First-principles data

Formula; Symmetry; Functional; net magnetization [μB per atom]
monoclinic Na₂Mn₂VSe₄; C2/m; DFT (r2SCAN); 0.00